Calculated properties

| compound | symmetry | theory | result |
|---|---|---|---|
| K3As7 | P-1 | a fit to the RPA's screening (on r2SCAN's bands) | screening parameter μ 1.11 Å⁻¹ |
| ZnSiTe3 | C2/m | r2SCAN+rVV10 | density 4.85 g/cc; cohesive energy (E_coh) 3.00 eV atom⁻¹ |
| rock-salt lanthanum phosphide | Fm-3m, #225 | r2SCAN meta-GGA | total magnetic moment per atom 0.00 μB/atom |
| Cu-Zn-Ga compound Cu5Zn4Ga | P4/nmm, #129 | r2SCAN, from the optical spectrum | plasma frequency of the conduction electrons 8.80 eV |